Compound; Space group; Theory; Result
TaNbFe; Fmmm, no. 69; HSEsol; unit cell volume (24 atoms) 360.8 Å³
Cu2GeTeSe2; Imm2, no. 44; DFT-r2SCAN; unit cell volume (12 atoms) 278.3 Å³
C4H6I2N2Zn; Cmcm, no. 63; HSE06+D3; "unit-cell volume 1060 Å³; number of formula units Z 4"
Cs2AgPS4; Fddd, no. 70; r2SCAN+rVV10; "cell volume V (Z = 8) 1992 Å³; volume per atom 31.13 Å³"
C14 ScFe2; -; r2SCAN0; "unit cell volume 190.3 Å³; number of formula units Z 4"
K2GaH5; P4/mmm, no. 123; PBEsol+D3(BJ); unit-cell volume (Z = 1) 112.6 Å³
ScTiCu4Al2; P4/mmm, no. 123; r2SCAN+rVV10; "unit cell volume 110.7 Å³; number of formula units Z 1; volume per atom 13.83 Å³"
Cd6Te5Se; P31m, no. 157; SevenNet-0 (machine-learned potential); "cell volume 423.4 Å³; number of formula units Z 1"